Simulation summary

ZrBiO$_{4}$ (P-1); G0W0@r2SCAN (with r2SCAN's spin-orbit coupling added); calculated energy difference between the lowest direct and fundamental quasiparticle gaps (G₀W₀ including spin–orbit coupling): 0.00 eV
kesterite-type ZnAg$_{2}$GeS$_{4}$; G0W0@r2SCAN (with r2SCAN's spin-orbit coupling added); calculated energy difference between the lowest direct and fundamental quasiparticle gaps (G₀W₀ including spin–orbit coupling): 0.00 eV